{"formula": "Mn3Co3S2O4", "sg": "C2/m", "xc": "PBEsol", "conventional cell volume [Å³]": 241.4, "number of formula units Z": 2}
{"formula": "Mn4Pd4Ni", "sg": "I4/mmm", "xc": "MACE-MPA-0 (machine-learned potential)", "conventional cell volume (Z = 2) [Å³]": 269.6}
{"formula": "V2MoSe6", "sg": "P3m1", "xc": "r2SCAN+rVV10", "conventional cell volume (Z = 1) [Å³]": 185.0}
{"formula": "Zr2CoSb2", "sg": "Pn-3m", "xc": "r2SCAN", "conventional cell volume [Å³]": 216.9, "number of formula units Z": 2}
{"formula": "Ta3Se2", "sg": "I4/mmm", "xc": "vdW-DF3-opt1", "conventional cell volume [Å³]": 190.5, "number of atoms in the cell": 10, "volume per atom [Å³]": 19.05}
{"formula": "Bi4O4SeCl2", "sg": "I4/mmm", "xc": "HSE06", "conventional cell volume (22 atoms) [Å³]": 423.7}
{"formula": "OsSbAs", "sg": "P2_1/c", "xc": "r2SCAN", "conventional cell volume [Å³]": 231.6, "number of atoms in the cell": 12, "volume per atom [Å³]": 19.30}
{"formula": "Sb5AlN3As3", "sg": "P3m1", "xc": "SevenNet-0 (machine-learned potential)", "conventional cell volume (Z = 1) [Å³]": 280.1, "volume per atom [Å³]": 23.35}
{"formula": "Mg15Fe", "sg": "P-6m2", "xc": "r2SCAN", "conventional cell volume (Z = 1) [Å³]": 345.8}
{"formula": "LaYGeCl2", "sg": "P3m1", "xc": "r2SCAN+rVV10", "conventional cell volume (Z = 1) [Å³]": 140.3, "volume per atom [Å³]": 28.06}
{"formula": "VMo2CrN4", "sg": "P-3m1", "xc": "LDA", "conventional cell volume (Z = 1) [Å³]": 71.28, "volume per atom [Å³]": 8.910}
{"formula": "Mg3Y3Au2Cu", "sg": "P-62m", "xc": "PET-OMAD-S (machine-learned potential)", "conventional cell volume [Å³]": 194.1, "number of formula units Z": 1}
{"formula": "Cu2CoSiSe4", "sg": "Pmn2_1", "xc": "MACE-MPA-0 (machine-learned potential)", "remark": "not the ground state", "conventional cell volume [Å³]": 338.6, "number of atoms in the cell": 16}
{"formula": "Ca2TiSnO6", "sg": "Pmm2", "xc": "PBE", "conventional cell volume (Z = 1) [Å³]": 129.9}
{"formula": "AgAu4", "sg": "I4/m", "xc": "r2SCAN", "conventional cell volume [Å³]": 174.8, "number of formula units Z": 2, "volume per atom [Å³]": 17.48}
{"formula": "KNaCo2O4", "sg": "I-4", "xc": "r2SCAN+U", "conventional cell volume [Å³]": 221.6, "number of formula units Z": 2, "volume per atom [Å³]": 13.85}